At the r²SCAN level, Pd4AuBi (C2/m, #12) shows an elastic constant (C46) of -14.2 GPa.
According to r²SCAN, ZrSb2 (Pnnm) has a permittivity at 633 nm (ε1) of 9.2 and a permittivity at 633 nm (ε2) of 24.
According to r2SCAN+rVV10, AgIn5Se8 (F-43m) has a density of 5.96 g/cm³, an energy above competing phases of -4 meV/atom, a cohesive energy of 3.35 eV/atom and a states at Fermi level of 0.02 per eV per atom.
At the r²SCAN level, LaNi3Al2 (P6/mmm) shows a plasma frequency of 4.98 eV, a rms Fermi velocity of 5.29 ×10⁵ m/s, a resistivity times mean free path of 11.1 ×10⁻¹⁶ Ω m², a lowest plasma frequency of 3.42 eV, a highest plasma frequency of 7.14 eV and a resistivity times mean free path along best axis of 6.02 ×10⁻¹⁶ Ω m².
According to r²SCAN, CaGaTaO5 (C2/c, #15) has a formation energy of -2.93 eV per atom.
At the r²SCAN level, ZnGaON (Pmc21, #26) shows a field gradient Vzz (Zn) of -7.72 ×10²¹ V/m², a field gradient's asymmetry (Zn) of 0.94, a quadrupole coupling size (Zn) of 22.8 MHz, a highest NQR line (Zn) of 6.08 MHz, a field gradient Vzz (Ga) of -11.1 ×10²¹ V/m² and a field gradient's asymmetry (Ga) of 0.28.
According to r²SCAN, VPdAu (Imm2, #44) has a largest atomic moment of 1.94 μB, a magnetisation of 0.00 T, a size of the spin polarisation at Fermi level of 0.00 % and a lead of parallel spins over the best other order of -168 meV per magnetic atom.
According to r²SCAN, Sc8FeCo2 (C2/m) has a mean Bader charge (Sc) of 1.17 e, a mean Bader charge (Fe) of -3.36 e and a mean Bader charge (Co) of -3.01 e.